Zr0.51Al0.3Y0.19O1.755 glass; r2SCAN+rVV10 (remark: a learned potential made the glass); vibrational contribution to the entropy at 300 K: 2.10 k_B per atom; zero-point energy per atom: 73.0 meV atom⁻¹
hexagonal GaTe [P6_3/mmc]; r2SCAN+rVV10; S_vib(50 K): 14.4 J/(mol K); S_vib(100 K): 34.2 J/(mol K); S_vib(200 K): 62.8 J/(mol K); S_vib(298 K): 81.4 J/(mol K); S_vib(600 K): 115.6 J/(mol K); S_vib(1000 K): 140.8 J/(mol K) [experiment: GaTe (C2/m): standard entropy = 85.4 J/(mol K) (298 K, calorimetry)]